Calculated properties

| crystal | symmetry | system | theory | result | observed |
|---|---|---|---|---|---|
| VxTi1−xO2 (x = 0.5) | Pnma | statistically disordered mixed crystal | r2SCAN+U | average volume per atom 11 Å³ per atom | - |
| Ca2ZnP2 | Cmc21 | electrons | r2SCAN+SOC | thermoelectric power (TEP) at 900 K with doping of 1e+18 per cubic centimetre -582 μV/K; thermoelectric power (TEP) at 900 K with doping of 1e+19 per cubic centimetre -386 μV/K; thermoelectric power (TEP) at 900 K with doping of 1e+20 per cubic centimetre -206 μV/K; thermoelectric power (TEP) at 900 K with doping of 1e+21 per cubic centimetre -95 μV/K | - |
| tantalum nickel sulfide | Cmcm | p-type carriers | HSE06+SOC | thermoelectric power (TEP) at 900 K with doping of 1e+18 per cubic centimetre 39 μV/K; thermoelectric power (TEP) at 900 K with doping of 1e+19 per cubic centimetre 126 μV/K; thermoelectric power (TEP) at 900 K with doping of 1e+20 per cubic centimetre 220 μV/K; thermoelectric power (TEP) at 900 K with doping of 1e+21 per cubic centimetre 56 μV/K | - |
| BeGeN2 | Pna21 | - | r²SCAN | density ρ 4.96 g/cm3; energy relative to competing phases -161 meV atom⁻¹; cohesive energy 5.08 eV atom⁻¹ | - |
| Y2FeIrAl4 | Amm2 | - | r²SCAN | compression modulus 94 GPa | - |
| face-centered tetragonal indium | - | - | revPBE | a 3.372 angstrom; lattice constant c 4.999 angstrom | a = 3.251, c = 4.947 Å (tetragonal, 299 K) |
| K2HfTaO6 | Fm-3m | - | HSE06 | electronic density of states near the Fermi level (within about 0.4 eV) 0.398 states/eV per atom | - |
| ZrSnGe | Cmcm | - | r²SCAN | compression modulus 95 GPa | - |